{"compound": "Ga8BiAs7", "space_group": "F-43m", "system": "holes", "method": "r2SCAN + SOC", "remark": "The undoped crystal's own electrons and holes change the coefficient by 10 μV/K or more up to 10¹⁹ per cm³ at 300 K, up to 10¹⁹ at 600 K and up to 10²⁰ at 900 K, and the second set's often at heavier doping and lower temperature too. Those values, of which some even have their sign reversed, hang on the gap, and on giving electrons and holes the same relaxation time. r2SCAN can close a real gap", "peak relaxation-time-normalized power factor at room temperature [×10¹⁰ W/(m K² s)]": 4.0, "peak relaxation-time-normalized power factor at 600 K [×10¹⁰ W/(m K² s)]": 13, "peak relaxation-time-normalized power factor at 900 K [×10¹⁰ W/(m K² s)]": 25}
{"compound": "YPdGa3", "space_group": "Pnma", "method": "r²SCAN", "imaginary part of the interband dielectric function at 0.5 eV": 54, "imaginary part of the interband dielectric function at 0.75 eV": 53, "imaginary part of the interband dielectric function at 1 eV": 37, "imaginary part of the interband dielectric function at 1.25 eV": 26, "imaginary part of the interband dielectric function at 1.5 eV": 23, "imaginary part of the interband dielectric function at 2 eV": 22}
{"compound": "Y₃NiRh₂", "space_group": "P-3m1", "method": "r²SCAN", "remark": "metallic, and in good metals electrons carry most of the heat", "K/μ": 2.71, "longitudinal speed of sound [km/s]": 4.58, "transverse sound velocity [km/s]": 2.28, "average speed of sound [km/s]": 2.55, "Debye temperature θ_D [K]": 281, "κ_ph,min [W/mK]": 0.70}
{"compound": "FePd6Bi", "space_group": "Fm-3m", "method": "r²SCAN", "remark": "metallic, and in good metals electrons carry most of the heat", "K/μ": 2.85, "longitudinal speed of sound [km/s]": 4.48, "transverse sound velocity [km/s]": 2.19, "average speed of sound [km/s]": 2.46, "Debye temperature θ_D [K]": 292, "κ_ph,min [W/mK]": 0.78}
{"compound": "GaAl₃PSb₃", "space_group": "R3m", "method": "LDA", "remark": "doubtful: it includes the strain energy of another functional's geometry", "E_form [eV atom⁻¹]": -0.20}
{"compound": "delafossite CuInO₂", "space_group": "R-3m", "system": "-1.5% uniaxial strain along [1-100]", "method": "SevenNet-l3i5+D3(BJ) (machine-learned potential)", "total energy per atom referenced to zero strain [meV atom⁻¹]": 1.107, "uniaxial stress (tension positive) [GPa]": -1.699}
{"compound": "a-Al₁₀.₈Hf₉.₇Ta₈.₃Y₅.₉O₆₅.₃", "method": "r2SCAN+rVV10", "remark": "a learned potential made the glass", "density (d) [g/cm³]": 6.886, "elastic modulus (E) [GPa]": 131.027, "avg. CN of cations": 5.829, "mean bond length [Å]": 2.048, "energy of formation ΔE_f [eV atom⁻¹]": -3.431}
{"compound": "Ta₄GeSi", "space_group": "P4/mcc", "method": "PBEsol", "minimum optical phonon frequency ω_min at the Γ point (imaginary modes negative) [cm^-1]": 99.56}
{"compound": "CsSnPS₄", "space_group": "Pnma", "method": "HSE06", "optical permittivity ε_opt": 5.08, "refr. index": 2.25, "optical anisotropy Δn": 0.301, "sub-bandgap reflectance": 0.148, "clamped-ion polarisability [Å³ per formula unit]": 26.0}
{"compound": "P63/mmc Pt2B(0001) on Fm-3m SrTe(100)", "method": "r2SCAN+rVV10 with HSE06 band edges", "remark": "this method failed a lab check: a barrier's change between two metals on one substrate", "electron barrier height [eV]": 0.64, "hole barrier height [eV]": 1.56}
{"compound": "AuNb₂Se₆", "space_group": "C2/m", "method": "r2SCAN+rVV10", "mean atomic volume [Å³/atom]": 22.6}
{"compound": "La₂Fe₂Al", "space_group": "P4/mbm", "method": "r²SCAN", "EFG tensor eigenvalue V_zz for Al [×10²¹ V/m²]": 1.22, "Al-site field-gradient asymmetry parameter": 0.00, "unsigned quadrupole coupling constant (QCC) of Al [MHz]": 4.32, "highest zero-field quadrupole resonance frequency of the Al nuclei [MHz]": 1.30}
{"compound": "YVO4", "space_group": "I41/amd", "method": "a search for surface states (r2SCAN)", "calculated extent of unoccupied surface states into the band gap [eV]": 0.00, "calculated energy by which filled surface states extend into the bandgap [eV]": 0.36, "calculated part of the energy gap E_g taken up by surface states [eV]": 0.36}
{"compound": "BaAg3Ge", "space_group": "I4mm", "method": "r²SCAN", "K_0 [GPa]": 58}
{"compound": "Cd₂HgZnSTe₃", "space_group": "Amm2", "method": "r2SCAN+SOC", "E_mix (ref. Cd₃ZnSTe₃ and Hg₃ZnSTe₃, both Amm2) [meV atom⁻¹]": -8.675}
{"compound": "Er₂Co(SO₄)₂(TeO₃)₂", "space_group": "P-1", "method": "r2SCAN+U", "elastic stiffness constant C11 [GPa]": 110, "elastic stiffness constant C12 [GPa]": 22.1, "elastic stiffness constant C13 [GPa]": 39.1, "elastic stiffness constant C22 [GPa]": 110, "elastic stiffness constant C23 [GPa]": 38.2, "elastic stiffness constant C33 [GPa]": 82.9}
{"compound": "Rh3In2Ga", "space_group": "Cmmm", "method": "r²SCAN", "elastic stiffness constant C44 [GPa]": 80.5, "elastic stiffness constant C55 [GPa]": 83.7, "elastic stiffness constant C66 [GPa]": 87.2}
{"compound": "MoCoGa", "space_group": "I4mm", "method": "r²SCAN", "ρλ figure of merit along the worst transport axis [×10⁻¹⁶ Ω m²]": 26.1}
{"compound": "In₄PN₂Sb", "space_group": "P-4m2", "method": "r²SCAN", "minimum optical phonon frequency ω_min at the Γ point (imaginary modes negative) [cm^-1]": 36.02}
{"compound": "C₁₆H₄I₄As₄", "space_group": "P-1", "system": "at 1.5 GPa", "method": "rVV10", "mean atomic volume [Å³/atom]": 16.1}
{"compound": "V2Pd9Bi", "space_group": "P4/mmm", "method": "r²SCAN", "magnetic moment per atom [μ_B/atom]": 0.00}
{"compound": "Ca2MnN2", "space_group": "C2/m", "method": "PBEsol", "minimum optical phonon frequency ω_min at the Γ point (imaginary modes negative) [cm^-1]": 146.8}
{"compound": "Sr5As3", "space_group": "P63/mcm", "system": "Ge substituting for As, 1 in 12", "method": "HSE06", "N(E) within ~0.4 eV of E_F [states/eV per atom]": 0.200}
{"compound": "Sr₂Rh₄BiSb₃", "space_group": "P-4m2", "method": "r²SCAN", "EFG tensor eigenvalue V_zz for Sr [×10²¹ V/m²]": 1.46, "Sr-site field-gradient asymmetry parameter": 0.23, "unsigned quadrupole coupling constant (QCC) of Sr [MHz]": 10.8, "highest zero-field quadrupole resonance frequency of the Sr nuclei [MHz]": 1.79, "EFG tensor eigenvalue V_zz for Bi [×10²¹ V/m²]": -46.2, "Bi-site field-gradient asymmetry parameter": 0.00}